Simulation summary

Formula	Symmetry	Theory	Voigt–Reuss–Hill shear modulus [GPa]	E_VRH [GPa]	Elastic stiffness constant C11 [GPa]	Elastic stiffness constant C12 [GPa]	Elastic stiffness constant C13 [GPa]	Elastic stiffness constant C33 [GPa]
W-Ni compound WNi3	I4/mmm	MACE-MPA-0 (machine-learned potential)	108.4	284.6	339.6	213.4	195.7	395.9